When CaCu2O2 (Pnma, #62) is calculated with an optimally tuned hybrid (PBE-based, with a spin-orbit correction), the min. direct gap minus Eg (optimally tuned hybrid DFT) is 0.06 eV. We ran an optimally tuned hybrid (PBE-based, with a spin-orbit correction) on BiIrSe (P2_13, #198) and found that its min. direct gap minus Eg (optimally tuned hybrid DFT) is 0.40 eV.